Calculated properties

HSEsol predicts that La2SbH3 in P-3m1 has an enthalpy of formation of -0.97 eV per atom.
PET-OMat-S (machine-learned potential) predicts that CaCoAuGe2 in I-4m2 has an enthalpy of formation of -0.35 eV per atom.
r2SCAN meta-GGA predicts that K3EuSi3O8(OH)2 in Pnma has an enthalpy of formation of -2.58 eV per atom.
PET-OMATPES (a learned potential that was trained on r2SCAN), at its own relaxed structure and not DFT's predicts that Heusler Ni2NbGa in Fm-3m has an enthalpy of formation of -0.33 eV per atom.
r2SCAN meta-GGA gives Zn2GeO3 in P2_1/c an enthalpy of formation of -1.52 eV per atom.
r2SCAN0 predicts that RbPb2Cl5 in P2_1/c has an enthalpy of formation of -1.64 eV per atom.
HSEsol gives potassium blue bronze (K3Mo10O30) an enthalpy of formation of -2.01 eV per atom.
r2SCAN meta-GGA gives BaIn4Sb2 in C2/m (remark: doubtful: it includes the strain energy of another functional's geometry) an enthalpy of formation of -0.37 eV per atom.
optPBE-vdW gives Li2AgPS4 in I-42m an enthalpy of formation of -0.82 eV per atom.
HSE06 hybrid DFT predicts that In2Al2N3As in Pmm2 has an enthalpy of formation of -0.39 eV per atom.
PET-MAD-S 1.6 (machine-learned potential) predicts that GaAl4N5 in I4/m has an enthalpy of formation of -1.23 eV per atom.
r2SCAN+SOC predicts that ZrIr7 in Fm-3m has an enthalpy of formation of -0.37 eV per atom.
r2SCAN+rVV10 predicts that Sb2SiS6 in C2 has an enthalpy of formation of -0.41 eV per atom.
RPA@r2SCAN gives SrCdW2O8 in I-4 an enthalpy of formation of -2.36 eV per atom.
r2SCAN meta-GGA predicts that Lu3Ru2Zn4 in C2/m has an enthalpy of formation of -0.36 eV per atom.
r2SCAN meta-GGA gives CdScPuO6 in P-31c an enthalpy of formation of -2.50 eV per atom.